First-principles data

HfCo6Al5 (space group Cmmm, No. 65)
functional: r2SCAN
plasma frequency ω_p: 3.84 eV
root-mean-square Fermi velocity: 5.31 ×10⁵ m/s
product of electrical resistivity ρ and carrier mean free path λ: 18.1 ×10⁻¹⁶ Ω m²
lowest plasma frequency ω_p: 2.35 eV
ω_p,max: 4.54 eV
product of bulk resistivity and mean free path (ρ_0λ) along the optimal axis: 12.9 ×10⁻¹⁶ Ω m²

Ba2Ca (space group R-3m, No. 166)
functional: r2SCAN
plasma frequency ω_p: 1.30 eV
root-mean-square Fermi velocity: 2.47 ×10⁵ m/s
product of electrical resistivity ρ and carrier mean free path λ: 77.1 ×10⁻¹⁶ Ω m²
lowest plasma frequency ω_p: 1.09 eV
ω_p,max: 1.39 eV
product of bulk resistivity and mean free path (ρ_0λ) along the optimal axis: 65.4 ×10⁻¹⁶ Ω m²

Sc6Ag5Sn (space group Immm, No. 71)
functional: r2SCAN
plasma frequency ω_p: 3.56 eV
root-mean-square Fermi velocity: 3.75 ×10⁵ m/s
product of electrical resistivity ρ and carrier mean free path λ: 15.4 ×10⁻¹⁶ Ω m²
lowest plasma frequency ω_p: 2.90 eV
ω_p,max: 3.95 eV
product of bulk resistivity and mean free path (ρ_0λ) along the optimal axis: 13.0 ×10⁻¹⁶ Ω m²

CaCo2Zn (space group R3m, No. 160)
functional: r2SCAN
plasma frequency ω_p: 4.15 eV
root-mean-square Fermi velocity: 4.94 ×10⁵ m/s
product of electrical resistivity ρ and carrier mean free path λ: 16.1 ×10⁻¹⁶ Ω m²
lowest plasma frequency ω_p: 2.45 eV
ω_p,max: 4.78 eV
product of bulk resistivity and mean free path (ρ_0λ) along the optimal axis: 12.3 ×10⁻¹⁶ Ω m²

La5SbTe4 (space group I4/mmm, No. 139)
functional: r2SCAN+rVV10
plasma frequency ω_p: 4.29 eV
root-mean-square Fermi velocity: 6.45 ×10⁵ m/s
product of electrical resistivity ρ and carrier mean free path λ: 17.8 ×10⁻¹⁶ Ω m²
lowest plasma frequency ω_p: 3.96 eV
ω_p,max: 4.44 eV
product of bulk resistivity and mean free path (ρ_0λ) along the optimal axis: 16.5 ×10⁻¹⁶ Ω m²

AuZn (space group P2_13, No. 198)
functional: r2SCAN
plasma frequency ω_p: 6.85 eV
root-mean-square Fermi velocity: 10.5 ×10⁵ m/s
product of electrical resistivity ρ and carrier mean free path λ: 11.5 ×10⁻¹⁶ Ω m²

Hf5PdZn4 (space group P4/mmm, No. 123)
functional: r2SCAN
plasma frequency ω_p: 2.49 eV
root-mean-square Fermi velocity: 3.30 ×10⁵ m/s
product of electrical resistivity ρ and carrier mean free path λ: 29.4 ×10⁻¹⁶ Ω m²
lowest plasma frequency ω_p: 1.46 eV
ω_p,max: 2.87 eV
product of bulk resistivity and mean free path (ρ_0λ) along the optimal axis: 22.6 ×10⁻¹⁶ Ω m²

Pd2Au3Sn8 (space group P2/m)
functional: r2SCAN
plasma frequency ω_p: 5.17 eV
root-mean-square Fermi velocity: 7.97 ×10⁵ m/s
product of electrical resistivity ρ and carrier mean free path λ: 15.6 ×10⁻¹⁶ Ω m²
lowest plasma frequency ω_p: 4.20 eV
ω_p,max: 6.16 eV
product of bulk resistivity and mean free path (ρ_0λ) along the optimal axis: 11.0 ×10⁻¹⁶ Ω m²